Task: estimate the r²SCAN result for CaCo2GeN (Cmcm, orthorhombic).
Answer: modulus of rigidity 74.5 GPa, Young's modulus of elasticity 186 GPa, Poisson's ratio 0.25, volumetric mass density 6.01 g/cm³, incompressibility K 124 GPa and elastic anisotropy (universal index) 0.19

Task: estimate the r2SCAN+SOC result for mobile holes (h⁺) in luzonite-type In0.75Ga0.25As (P-43m, cubic) (remark: The undoped crystal's own electrons and holes change the coefficient by 10 μV/K or more up to 10¹⁸ per cm³ at 300 K, up to 10¹⁹ at 600 K and up to 10¹⁹ at 900 K, and the second set's often at heavier doping and lower temperature too. Those values, of which some even have their sign reversed, hang on the gap, and on giving electrons and holes the same relaxation time. r2SCAN usually makes a gap too narrow. HSE06 gives these bands a gap of 0.48 eV).
Answer: largest ratio of power factor to scattering time at 300 K 8.3 ×10¹⁰ W/(m K² s), largest ratio of power factor to scattering time at 600 K 30 ×10¹⁰ W/(m K² s) and largest ratio of power factor to scattering time at 900 K 60 ×10¹⁰ W/(m K² s)

Task: estimate the r²SCAN result for the Si(001)–RhSi interface.
Answer: interfacial energy 1.37 J m-2

Task: estimate the MACE-MPA-0 (machine-learned potential) result for the (010) facet of LiMnF4 (P21/c, monoclinic) (11.6 Å thick film).
Answer: specific surface energy 0.4 J m-2

Q: What does r2SCAN+U and HSE06 give for MnIn2GaO6 (P1)?
A: The highest infrared-active longitudinal optical mode frequency is 686 cm-1.

Q: What does a calculation of effective masses (r2SCAN on HSE06's structure, without spin-orbit coupling) give for Sr(N3)2 (Fddd)?
A: The electron density-of-states effective mass is 1.02 mₑ, the hole density-of-states effective mass is 18.42 mₑ, the avg. mh* is 5.34 mₑ, the smallest vertical gap to the next band up among states near the conduction band edge is 0.57 eV, the lightest principal electron mass is 0.58 mₑ and the maximum directional electron effective mass is 2.82 mₑ.

Q: What does GGA-PBEsol give for YCd2AsO6 (R3, rhombohedral)?
A: The electron effective mass m* is 0.28 mₑ.

Q: What does r2SCAN with HSE06 band edges give for P-site O (OP) in InAl2P3 (Cc, monoclinic) (4a (0.14, 0.09, 0.39)) (remark: further charges may be stable)?
A: The zero-phonon line for hole capture in charge state -1 is 1.24 eV, the lattice relaxation energy for hole capture by the -1 charge state is 0.45 eV, the average phonon energy ⟨ħω⟩ for hole trapping at a defect of charge -1 is 24 meV, the lower-bound Huang-Rhys factor for capture of a hole by the defect with charge -1 is 18.6, the classical barrier height Eb for nonradiative h⁺ capture at q = -1 is 0.35 eV and the free-to-bound emission peak (radiative hole capture, initial q = -1) is 0.80 eV.

Task: estimate the r²SCAN result for La5Mg (P4/mmm, tetragonal).
Answer: ħω_p 2.95 eV, Fermi velocity vF (rms) 3.18 ×10⁵ m/s, ρ0λ product 19.1 ×10⁻¹⁶ Ω m², ħω_p,min 2.25 eV, maximum plasma frequency 3.24 eV and resistivity × MFP along the best axis 15.9 ×10⁻¹⁶ Ω m²

Task: estimate the HSE result for LaRh3 (R-3m, rhombohedral).
Answer: calculated bandgap energy 0.0 eV
Experiment gives LaRh3 (CeNi3 type, P63/mmc) a band gap of 0 eV (a metal, no gap).

Q: What does r2SCAN+rVV10 give for MgTe(11-20) grown on Si3Ge(110) [diamond structure (100)]?
A: The shortest nearest-neighbour distance across the interface is 2.58 angstrom and the dipole potential step across the interface is 0.524 eV.

Q: What does r2SCAN0 give for Be4Si2O7(OH)2 (Cmc21, orthorhombic)?
A: The calculated bandgap energy is 9.1 eV.